formula	space group	theory	remark	result
CaMg2Sb2	P-3m1	SevenNet-l3i5+D3(BJ) (machine-learned potential)	-	conventional cell volume 137.7 Å³; number of formula units Z 1; volume per atom 27.54 Å³
ZnFeScO4	R3m, rhombohedral	r²SCAN+U+rVV10	-	conventional cell volume (hexagonal axes) 239.4 Å³; number of formula units Z 3; volume per atom 11.40 Å³
BaCuPS4	I-4, tetragonal	SevenNet-l3i5 (machine-learned potential)	-	conventional cell volume (14 atoms) 375.3 Å³
Mg2ZnAl	Amm2, orthorhombic	LDA	-	conventional cell volume (8 atoms) 142.8 Å³
Cs4Co4O9	P1, triclinic	r²SCAN+U	-	conventional cell volume (Z = 1) 354.5 Å³
Hf2Nb5Ga3Al20	Cmmm, orthorhombic	r²SCAN	-	conventional cell volume 964.2 Å³; number of formula units Z 2; volume per atom 16.07 Å³
SrBrCl	Pnma, orthorhombic	r²SCAN+rVV10	-	conventional cell volume (12 atoms) 350.0 Å³
AgTaP2	R-3m	SevenNet-0 (machine-learned potential)	-	conventional cell volume (hexagonal axes, Z = 3) 217.2 Å³
YPd	Cmcm, orthorhombic	HSE03	-	conventional cell volume (8 atoms) 179.9 Å³
Pt2Cu	I4_1/amd, tetragonal	EAM (force field)	-	conventional cell volume 174.6 Å³; number of formula units Z 4
Mn2CoO3	P-3m1, trigonal	SevenNet-0 (machine-learned potential)	-	conventional cell volume (6 atoms) 66.76 Å³
Zr4Ir2In5	P2/m, monoclinic	r²SCAN	-	conventional cell volume (11 atoms) 234.5 Å³
Sr2Ag8ZnHg	P-6m2, hexagonal	optB88-vdW	-	conventional cell volume (12 atoms) 267.3 Å³
Tl2PbGeI6	R3	optB86b-vdW	-	conventional cell volume (hexagonal axes, 30 atoms) 1265 Å³
Ag2CdSiSe2Te2	Fmm2, orthorhombic	r²SCAN	-	conventional cell volume 914.5 Å³; number of atoms in the cell 32; volume per atom 28.58 Å³
Pd3CoPtNi7	Pmm2	GGA-PBEsol	-	conventional cell volume 143.7 Å³; number of atoms in the cell 12
Gd4Au2O9	Pbcn	r²SCAN	-	conventional cell volume (60 atoms) 826.8 Å³; volume per atom 13.78 Å³
SrCaHgP2	Cmc2_1, orthorhombic	PET-MAD-S 1.6 (machine-learned potential)	-	conventional cell volume 495.1 Å³; number of atoms in the cell 20
RuP3	P-1, triclinic	r²SCAN	-	conventional cell volume 245.1 Å³; number of atoms in the cell 16
AgAl	P4_2/mmc, tetragonal	r²SCAN	-	conventional cell volume (Z = 4) 131.2 Å³; volume per atom 16.41 Å³
GaAl2As2P	P3m1, trigonal	GGA-PBEsol	-	conventional cell volume 131.7 Å³; number of formula units Z 1
silver aluminium oxide	P6_3/mmc, hexagonal	GGA-PBE	-	conventional cell volume (8 atoms) 91.98 Å³
NaVCl6	R-3, rhombohedral	GGA-PBEsol	doubtful: two programs disagree under PBEsol	conventional cell volume (hexagonal axes, 24 atoms) 621.2 Å³
Sr2Ca2P2S	I4/mmm, tetragonal	PET-OMat-S (machine-learned potential)	-	conventional cell volume (14 atoms) 412.0 Å³